Simulation summary

1. CuLi2N in No. 164, temperature: 300: PET-OMAD, anharmonic (SCPH), on a structure that the potential relaxed and DFT didn't lowest static phonon frequency in the supercell at 300 K (SCPH, machine-learned potential) -32 1/cm, SCPH static frequency of the lowest cell-doubling phonon at 300 K with an MLIP -32 1/cm, anharmonicity measure σ^A at 300 K (SCPH, MLIP) 0.27, dynamical stabilization temperature (SCPH, machine-learned potential) 670 K
2. nickeline (AsNi) in No. 194, (10-10) facet: RPBE ΔE_Cl (RPBE) -0.07 eV
3. 4H-SiC:Al ([Al] = 10^17.3 cm⁻³, growth temperature 1600 °C, anion share 1): our DFT code (r2SCAN) log10 of the p-type carrier density in 1/cm³ 16.95, dopant supersaturation -1.67 eV
4. NiAs-type PtSn: r2SCAN, from the optical spectrum Drude plasma frequency 7.44 eV
5. Au2Sr in No. 74: r²SCAN magnetic moment 0.0 μ_B/atom
6. HgI2-type Cl2Zn, two-dimensional crystal, 5-layer stack: PBE+D3(BJ) cleavage energy 0.2 J/m^2
7. BrO4Y3 in No. 63: r2SCAN+rVV10 magnetic moment 0.0 μ_B/atom
8. AlAsIn2P2 in No. 119: r²SCAN hole effective mass (harmonic mean over directions) 0.208 m_e
9. CuNi2O4 in Fd-3m, -0.8% biaxial strain in the (001) plane: GGA-PBEsol computed E_gap 0.0 eV
10. white tin (Sn), biaxial ε_∥ = +4.5%, (001) plane: SevenNet-0 (machine-learned potential) (remark: without LO-TO splitting) highest Γ-point phonon frequency 60 1/cm; vs experimental value: unstrained Sn (β-Sn, I41/amd): highest zone-centre phonon 132.5 cm⁻¹ (Γ5 mode, neutron scattering)
11. Li2PtH2 in I4/mmm: r²SCAN theoretical density 7.07 g/cm³, energy relative to the most stable decomposition products -30 meV per atom, DOS at E_F 0.09 per eV per atom
12. ordered Zr0.2Ti0.8N in No. 166, compare: mixture: BEEF-vdW against the same mixture formation energy from competing phases (BEEF-vdW) 34 meV per atom
13. CuInSe2:Li (N_Li = 10^17.2 cm⁻³, T_growth = 600 °C, anion share = 1, Cu share = 1): VASP (PBEsol with hybrid band edges) (remark: a lower limit) log10 concentration at the solubility limit (at./cm³) 21.50
14. LiPHF5 in P1: HSE computed minimum vertical gap between the valence and conduction bands 9.81 eV
15. NaCl-type CdTe: LAK density of states within about 0.2 eV of the Fermi energy 0.440 states/eV per atom, average v_F 4.426 10⁵ m/s, energy relative to zinc blende 249.4 meV per atom
16. CuHgLiS2 in No. 156: r²SCAN theoretical density 6.10 g/cm³, energy relative to the most stable decomposition products 48 meV per atom, DOS at E_F 0.02 per eV per atom
17. CsCu2TaSe4 in Ama2: r2SCAN+rVV10 computed E_gap 2.0 eV
18. LiHfOsSb in F-43m: r²SCAN average volume per atom 16 Å^3/atom
19. LaTeCl in P4/nmm: r2SCAN+rVV10 CBM effective mass 0.44 m_e
20. C2SiTi in No. 160: WC heat of formation -0.1 eV/atom
21. CGe3 in No. 115: GGA-PBEsol theoretical density 5.653 g/cm³, mean nearest-neighbour distance 2.191 Å, cell length a 3.622 Å, lattice constant c 10.30 Å, mean distance between the carbon site and the 4 closest atoms 2.090 Å
22. Br6GeTi in No. 148: HSE06+D3 computed E_gap 1.5 eV
23. AuKS in No. 63, (100) facet, 9.4 Å thick film: GGA-PBEsol computed E_gap 1.9 eV
24. Cs2PdTeSe in Imm2: r2SCAN+rVV10 heat of formation -1.0 eV/atom